[r²SCAN with HSE06 band edges] Ge7Si9 in Pm, P on Ge's site, site 1b at 0.38 0.5 1.0, in the growth that favours it most (remark: further charges may be stable): formation energy with Fermi level in mid gap = 0.52 eV
[r²SCAN+rVV10 with HSE06 band edges] Ag2InAlSe4 in I-4, Cr on In's site, in the growth that favours it most: formation energy with Fermi level in mid gap = 1.31 eV
[r²SCAN with HSE06 band edges] La2O2Te in I4/mmm, interstitial H, in the growth that favours it most: formation energy with Fermi level in mid gap = 1.55 eV
[r²SCAN with HSE06 band edges] YAP (YAlO3), vacant Al site (Va_Al), under the most favorable growth conditions for the defect: formation energy with Fermi level in mid gap = -0.54 eV
[r²SCAN with HSE06 band edges] Hf3TiO8 in P-1, interstitial H atom (H_i), under the most favorable growth conditions for the defect: formation energy with Fermi level in mid gap = 0.39 eV
[r²SCAN with HSE06 band edges] Ba3SrSb2O9 in P-1, Ba vacancy, site 2i at 0.36 0.68 0.6, in the growth that favours it most: formation energy with Fermi level in mid gap = 1.06 eV
[r²SCAN+rVV10 with HSE06 band edges] ZnTe in P6_3mc, vacant Te site (Va_Te), Wyckoff 2b, x = 1/3, y = 2/3, z = 0.84, at the chemical potential limit most favourable to the defect (remark: further charges may be stable): formation energy with Fermi level in mid gap = 2.38 eV
[r²SCAN with HSE06 band edges] CuPt-ordered Ga2AsP, As self-interstitial (As_i), under the most favorable growth conditions for the defect: formation energy with Fermi level in mid gap = 3.86 eV
[r²SCAN with HSE06 band edges] SrMg3SiN4 in I4_1/a, Al atom occupying a Mg lattice site (Al_Mg), 16f (0.02, 0.41, 0.56), growth conditions giving the lowest defect formation energy: formation energy with Fermi level in mid gap = -0.06 eV
[r²SCAN+rVV10 with HSE06 band edges] Cu2InAlTe4 in I-4, vacant Te site (Va_Te), under the most favorable growth conditions for the defect: formation energy with Fermi level in mid gap = 2.08 eV
[r²SCAN with HSE06 band edges] beta-Cs2I4O11, interstitial Li atom (Li_i), in equilibrium with the host's decomposition products (remark: further charges may be stable): formation energy with Fermi level in mid gap = 1.93 eV
[r²SCAN with HSE06 band edges] Sr6Sc2Al4O15 in C2, vacant Al site (Va_Al), 4c position, (x, y, z) = (0.19, 0.04, 0.76), growth chemical potentials minimizing the defect's E_form (remark: further charges may be stable): formation energy with Fermi level in mid gap = 1.32 eV